Calculated properties

With r²SCAN, we obtain for Ca2ZnNi2 (#71) (ε_biax = -0.8% in the (100) plane) a volume of 18.7 Å³/atom.
Calculations on Sr2In6Si (#164) with PBEsol yield a volume of 26.2 Å³/atom.
Calculations on Mn4ZnGa3 (#47) with r²SCAN yield a volume of 14.2 Å³/atom.
Calculations on LiLuF4 (I41/a) with r²SCAN yield a volume of 11.4 Å³/atom.
Calculations on Sc3Se4 (#12) with r²SCAN yield a volume of 22.9 Å³/atom.
With PBEsol, we obtain for Ag3NbS2TeSe (#8) a volume of 27.5 Å³/atom.
Calculations on Sn2Ge2STe3 (#160) with PBEsol yield a volume of 26.7 Å³/atom.
Calculations on RbTbMo2O8 (#164) with r²SCAN yield a volume of 20.0 Å³/atom.